Simulation summary

| formula | space group | method | result |
|---|---|---|---|
| Ag2PdSr | Cmcm | MACE-MPA-0 (machine-learned potential) | unit cell volume (Z = 4) 368.5 Å³; volume per atom 23.03 Å³ |
| Co2NiSi6 | Immm | SevenNet-l3i5 (machine-learned potential) | unit cell volume (Z = 2) 232.0 Å³; volume per atom 12.89 Å³ |
| O5TeTh | Immm | DFT (r2SCAN) | unit cell volume (14 atoms) 208.7 Å³ |
| stannite Cu2CdSiTe4 | I-42m | hybrid DFT (HSE06) | unit cell volume (16 atoms) 451.7 Å³ |
| Bi2Cd2O7 | C2/m | SevenNet-0 (machine-learned potential) | unit cell volume (22 atoms) 391.1 Å³; volume per atom 17.78 Å³ |
| CoN | P63mc | MACE-MPA-0 (machine-learned potential) | unit cell volume (Z = 2) 38.51 Å³ |
| BrCl2Na3 | P-3m1 | SevenNet-0+D3(BJ) (machine-learned potential) | unit cell volume 137.8 Å³; number of formula units Z 1 |
| AlGaS3 | Cmc21 | r2SCAN+D3(BJ) | unit cell volume 387.6 Å³; number of atoms in the cell 20; volume per atom 19.38 Å³ |
| Al3MnSr | Pm-3m | SevenNet-l3i5 (machine-learned potential) | unit cell volume (5 atoms) 104.7 Å³ |
| AlCoCu3Ta | R3m | DFT (PBEsol) | unit cell volume (hexagonal axes) 228.0 Å³; number of formula units Z 3 |
| BrFeO2Sb | P21 | r2SCAN+U+rVV10 | unit cell volume (Z = 2) 171.3 Å³; volume per atom 17.13 Å³ |
| Ag2RhZr | I4/mmm | DFT (r2SCAN) | unit cell volume 135.7 Å³; number of atoms in the cell 8; volume per atom 16.97 Å³ |
| Ag4Au4In | I4/mmm | DFT (r2SCAN) | unit cell volume (Z = 2) 320.6 Å³ |
| Ge3Sc2Se3Te3 | R3m | r2SCAN+rVV10 | unit cell volume (hexagonal axes) 869.0 Å³; number of atoms in the cell 33 |
| RbCdBiBr6 | P312 | PET-OMAD-S (machine-learned potential) | unit cell volume 339.5 Å³; number of formula units Z 1 |
| Ba4FNTe2 | P4mm | r2SCAN+rVV10 | unit cell volume (8 atoms) 259.3 Å³ |